First-principles data

Compound	Space group	Theory	Result
Pt3B	No. 17	r2SCAN meta-GGA	volume of the unit cell (8 atoms) 110.2 Å³
Ti2AlC MAX phase	No. 194	optB86b-vdW	volume of the unit cell (Z = 2) 110.5 Å³
VMn2Sb3	No. 194	r2SCAN meta-GGA	volume of the unit cell 257.0 Å³; number of formula units Z 2
CoPt2Ni	No. 47	GGA-PBE	volume of the unit cell 53.72 Å³; number of atoms in the cell 4